Computed values

r²SCAN predicts that Sc₂TiAgN (P4/mmm) has a ΔH_f of -0.94 eV per atom.

r²SCAN predicts that CoSnSi2 (P21/c) has a ΔH_f of -0.23 eV per atom.

rVV10 gives ordered CrBr₃.₅Cl₀.₅ (Cm) a ΔH_f of -0.89 eV per atom.

r²SCAN gives LiCu₃Si (Cmcm) a ΔH_f of -0.15 eV per atom.

r²SCAN gives Cd₂Zn₂STeSe₂ (Amm2) a ΔH_f of -0.72 eV per atom.

r²SCAN gives ABW-type RbAlSiO₄ a ΔH_f of -3.02 eV per atom.

r2SCAN+U predicts that CrP₄O₁₁ (P-1) has a ΔH_f of -2.30 eV per atom.

r²SCAN gives YbFe₂P₂ (I4/mmm) a ΔH_f of -0.83 eV per atom.

r²SCAN gives Cu₂In₆O₅Br₅ (Pmmn) a ΔH_f of -1.20 eV per atom.

r²SCAN predicts that Zr₈V (I4/mmm) (remark: not the ground state; doubtful) has a ΔH_f of 0.15 eV per atom.

r2SCAN+rVV10 predicts that Rb2IrN2 (P-3m1) has a ΔH_f of -0.10 eV per atom.

optB86b-vdW gives Ga₃AlN₃Sb (P3m1) a ΔH_f of -0.39 eV per atom.